{"formula": "UAsN", "sg": "No. 129", "xc": "r2SCAN+rVV10", "conventional cell volume [Å³]": 109.7, "number of formula units Z": 2}
{"formula": "MgPd8Pt2", "sg": "No. 12", "xc": "r2SCAN meta-GGA", "cell volume V [Å³]": 330.4, "number of atoms in the cell": 22}
{"formula": "RbK2H2F", "sg": "No. 139", "xc": "PET-MAD-S 1.6+D3(BJ) (machine-learned potential)", "unit cell volume (Z = 2) [Å³]": 259.9}
{"formula": "Co2FeSi", "sg": "Fm-3m", "xc": "PET-OMat (a learned potential that was trained on PBE), at its own relaxed structure and not DFT's", "conventional cell volume [Å³]": 177.3, "number of formula units Z": 4}